HSEsol gives C2 Ge1 Si3 in #36 (uniaxially strained by +1% along [100]) a calculated band gap of 1.65 eV.

r2SCAN gives RhPdPtSn in Pmmm a volume of 15.8 Å³ per atom.

HSE06 gives a (1 0 0)-oriented surface of Y₅Bi₄Se (yttrium bismuth selenide) in #87 (9.7 Å thick layer) a calculated band gap of 0.00 eV.

r2SCAN predicts that a (011̄1)-oriented surface of Ca10 O24 P6 Se1 in #147 (top layer a half layer of O, then a half layer of Ca, a half layer of O and O, from the bulk band edges) has a surface ionization energy of 4.94 eV.

r2SCAN predicts that LaCuAlGe₂ (lanthanum copper aluminum germanide) in #119 has a plasma frequency of 4.65 eV, a rms Fermi velocity of 6.23 ×10⁵ m/s, a resistivity times mean free path of 15.8 ×10⁻¹⁶ Ω m², a lowest plasma frequency of 3.82 eV, a highest plasma frequency of 5.96 eV and a resistivity times mean free path along best axis of 10.7 ×10⁻¹⁶ Ω m².

r2SCAN+rVV10 predicts that Pt2GeO6 in C2/m (at 300 K) has a lattice thermal conductivity within one 100 nm grain (a) of 15 W/(m K), a lattice thermal conductivity within one 100 nm grain (b) of 49 W/(m K) and a lattice thermal conductivity within one 100 nm grain (c) of 12 W/(m K).

r2SCAN+rVV10 gives Bi1 C2 Cu1 O6 in #14 a volume of 12.2 Å³ per atom.

When BaO (NaCl type, Fm-3m) is measured, the smallest direct gap is 3.98 eV (single crystal, 2 K, direct gap at X point). When BaO (rock salt, Fm-3m) is measured, the density is 5.992 g/cm³ (298 K, X-ray density). r2SCAN0 predicts that NiAs-type BaO in P63/mmc has a calculated least direct gap of 4.82 eV, a density of 6.27 g/cm³ and an energy above competing phases of 19 meV/atom.

r2SCAN+U predicts that Fe₃Al₅O₁₂ (iron aluminum oxide) in #12 has a shear modulus of 81.5 GPa, a Young's modulus of 215 GPa, a Poisson ratio of 0.32, a density of 4.15 g/cm³, a hydrostatic bulk modulus of 195 GPa and a universal anisotropy index of 1.0.

r2SCAN with spin–orbit coupling predicts that the Ta-Mn-Fe compound Ta₃Mn₂Fe in #123 has an orbital moments (spins along c, Mn) of -0.007 μB, an orbital moments (spins along c, Fe) of 0.047 μB, an orbital moments (spins along a, Mn) of -0.005 μB and an orbital moments (spins along a, Fe) of 0.033 μB.

r2SCAN gives the Ta-Nb-Sn compound Ta₂Nb₅Sn in #139 an interband ε2 (0.5 eV) of 76, an interband ε2 (0.75 eV) of 56, an interband ε2 (1 eV) of 51, an interband ε2 (1.25 eV) of 48, an interband ε2 (1.5 eV) of 40 and an interband ε2 (2 eV) of 19.

r2SCAN gives Ag3SbO4 in P4122 (remark: has imaginary modes; may be too low, without LO-TO splitting) a highest phonon frequency of 635 cm-1.

r2SCAN shifted to the HSE06 gap gives Ag₂ZrS₃ (silver zirconium sulfide) in #9 a refractive index at long wavelengths of 3.02, an electronic permittivity of 9.15, a refractive index at 589 nm of 3.61, a birefringence at long wavelengths of 0.169, a birefringence at 589 nm of 0.570 and an onset of direct absorption at 1 per μm of 1.73 eV.

r2SCAN gives Na₂BiS₃ (sodium bismuth sulfide) in #2 a field gradient Vzz (Bi) of -34.7 ×10²¹ V/m², a field gradient's asymmetry (Bi) of 0.99, a quadrupole coupling size (Bi) of 354 MHz and a highest NQR line (Bi) of 54.1 MHz.

r2SCAN gives the Y-Ga compound Y₂Ga in #62 a states at the Fermi level of 0.68 per eV per atom.

r2SCAN predicts that CuAg4Au5 in P4/mmm has a states at Fermi level with spin-orbit coupling of 0.26 per eV per atom.